Calculated properties

Crystal	Symmetry	System	Functional	Remark	Result
triclinic C4H9NO2Te	P-1	-	r2SCAN+D3(BJ)	-	direction-averaged hole mass mh (harmonic mean) 2.259 m0
monoclinic SrHfP2O8	C2/m	-	PBEsol+U	doubtful	direction-averaged hole mass mh (harmonic mean) 4.742 m0
tetragonal LaScOSe2	P4/nmm	-	MGGAC	-	direction-averaged hole mass mh (harmonic mean) 0.797 m0
triclinic ordered Sr0.5Ca0.5Sn0.5Ge0.5Se2	P1	-	r2SCAN+rVV10	doubtful	direction-averaged hole mass mh (harmonic mean) 0.504 m0
rhombohedral CsYIn2Cl6	R3	-	r²SCAN	-	direction-averaged hole mass mh (harmonic mean) 1.808 m0; elastic stiffness constant C11 18.84 GPa; elastic stiffness constant C12 19.88 GPa; elastic stiffness constant C13 8.62 GPa; elastic stiffness constant C33 6.60 GPa; elastic stiffness constant C44 3.87 GPa
Ba5SnS6	C2/m	-	TASK	doubtful	direction-averaged hole mass mh (harmonic mean) 1.645 m0
monoclinic ScSb3Se4S2	Pm	-	r2SCAN+D3(BJ)	-	direction-averaged hole mass mh (harmonic mean) 0.308 m0; highest Γ-point phonon frequency of the simulation cell 287.8 cm^-1
CrAlF6	R-3	-	r²SCAN	doubtful	direction-averaged hole mass mh (harmonic mean) 5.415 m0
rhombohedral NaBrF2	R-3m	at 15 GPa	GLLB-SC	doubtful: the differences between the cells may be largely numerical noise or rounding	direction-averaged hole mass mh (harmonic mean) 0.902 m0
tetragonal Cs2TeCl4Br2	I4/mmm	-	OFR2	-	direction-averaged hole mass mh (harmonic mean) 1.837 m0
tetragonal ordered Rb0.5K0.5NbO3	I4mm	-	r2SCAN+rVV10	doubtful	direction-averaged hole mass mh (harmonic mean) 1.480 m0
cubic perovskite strontium metasilicate	-	-1% biaxial strain in the (001) plane	HSE06	doubtful	direction-averaged hole mass mh (harmonic mean) 0.873 m0